MACE-MPA-0 (machine-learned potential) gives V_Cd⁰ (next to 2 S and 2 Te) in ordered CdS0.25Te0.75 (P-4m2, no. 115) (32-atom cell, from the pure elements) a formation energy of 1.74 eV.
DFT-r2SCAN predicts that AsClCs2F6 (R-3m, no. 166) has a volume of 22.9 Å³ per atom.
rVV10 predicts that titanium tin tantalum sulfide (TiSnTaS6) (R3, no. 146) (+0.8% biaxial strain in the (0001) plane) has a calculated band gap of 0.00 eV.
DFT-r2SCAN predicts that MgIrAl5 (P4/mmm) has an interband ε2 (3 eV) of 12 and an interband ε2 (5 eV) of 7.8.
DFT-HSE06 predicts that Ra2ErPaO6 (C2/m) (remark: 4f levels left out) has a calculated least direct gap of 5.51 eV and a calculated band gap with spin-orbit coupling of 5.07 eV.
DFT-HSE06 gives Ra2PI (R-3m) a calculated band gap of 1.93 eV.
r²SCAN+rVV10 predicts that cesium lutetium cadmium telluride (CsLuCdTe3) (Cmcm, no. 63) (at 300 K) has a lattice thermal conductivity (a) of 1.6 W/(m K), a lattice thermal conductivity (b) of 0.47 W/(m K) and a lattice thermal conductivity (c) of 1.2 W/(m K).
DFT (LDA) predicts that CsRbHCl (R3m) (+0.8% biaxial strain in the (0001) plane) has an energy relative to the unstrained cell of 0.292 meV/atom and a mean in-plane stress, positive in tension of 0.176 GPa.
DFT-r2SCAN predicts that lead ruthenium oxide (PbRu2O6) (P-31m, no. 162) has a density of 7.003 g/cm³, a mean distance to the nearest neighbour of 1.995 Å, a lattice constant a of 5.267 Å, a lattice constant c of 4.988 Å and a mean distance from the Ru site to its 6 nearest neighbours of 1.932 Å.
HSE06 with spin–orbit coupling gives n-type conduction in Al2MgN4Si (I-42m, no. 121) a highest power factor over relaxation time (300 K) of 2.6 ×10¹⁰ W/(m K² s), a highest power factor over relaxation time (600 K) of 8.8 ×10¹⁰ W/(m K² s) and a highest power factor over relaxation time (900 K) of 22 ×10¹⁰ W/(m K² s).
vdW-DF-cx gives the (110) surface of CaYIr (F-43m) (16.6 Å film) (remark: doubtful: it includes the strain energy of another functional's geometry) a surface energy of 1.19 J/m².
DFT-r2SCAN gives Sc2CrGaC (P4/mmm) a states at the Fermi level of 0.44 per eV per atom.
DFT-r2SCAN gives Ba3Ag4Al2 (C2/m) a mean Bader basin volume (Ba) of 29.8 Å³, a mean Bader basin volume (Ag) of 33.3 Å³ and a mean Bader basin volume (Al) of 20.9 Å³.
DFT-r2SCAN predicts that indium fluoride (InF2) (C2/c, no. 15) (at 300 K) has a lattice thermal conductivity within one 100 nm grain (a) of 0.84 W/(m K), a lattice thermal conductivity within one 100 nm grain (b) of 0.89 W/(m K) and a lattice thermal conductivity within one 100 nm grain (c) of 1.1 W/(m K).
r²SCAN+rVV10 with HSE06 band edges gives Sb_i in orthorhombic S3Sb2 a transition level above valence band (+3/+1) of 0.91 eV, a transition level below conduction band (+3/+1) of 0.92 eV, a transition level above valence band (+1/-1) of 1.30 eV and a transition level below conduction band (+1/-1) of 0.52 eV.
PET-MAD-S 1.6 (machine-learned potential) gives C8GeSiTi4W2 (Cm, no. 8) a formation energy of -0.05 eV per atom.
r²SCAN+rVV10 with HSE06 band edges gives RbLaO2(10-14) on a SnO2(100) substrate a valence offset (film less substrate) of 2.49 eV and a conduction offset (film less substrate) of 4.38 eV.
r²SCAN+rVV10 predicts that a film of NaBr(110) on RbDyS2(10-14), coincidence cell 2 has a work of separation of 0.436 J/m², a shortest distance across of 2.69 Å and an interface dipole of -0.196 eV.
r²SCAN+U predicts that Mn3B7O13F (R3c) (at 600 K) has a cubic forces at classical thermal displacements percent of harmonic of 15, a four phonon percent of heat carrying phonons scattering of 10 and a tunnelling percent of conductivity of 22.
DFT-HSE06 predicts that a (10-2)-oriented surface of barium bismuth oxide (Ba4Bi2O9) (P-1, no. 2) (terminated by O over 2 O, from the bulk band edges) has a surface ionization energy of 5.26 eV.
DFT-r2SCAN predicts that SrYAu2 (P4/mmm) has a states at the Fermi level of 0.75 per eV per atom.
DFT-r2SCAN gives sodium indium rhodium oxide (Na4InRh3O8) (R-3m, no. 166) an electrons per atom (filled shells, O 2p) of 5.0 and a band centre from the valence band top (filled shells, O 2p) of -3.98 eV.
r²SCAN with spin–orbit coupling gives hole carriers in O8S2Te (C2/m, no. 12) (remark: The holes are so heavy that they may hop rather than move in bands, which the calculation assumes) a highest power factor over relaxation time (300 K) of 15 ×10¹⁰ W/(m K² s), a highest power factor over relaxation time (600 K) of 11 ×10¹⁰ W/(m K² s) and a highest power factor over relaxation time (900 K) of 8.7 ×10¹⁰ W/(m K² s).
DFT-r2SCAN gives BiC2GeTi4 (P-6m2, no. 187) an absorption of a small sphere in water (400 to 700 nm) of 14 μm²/μm³ and an absorption of a small sphere in water (700 to 1350 nm) of 6.3 μm²/μm³.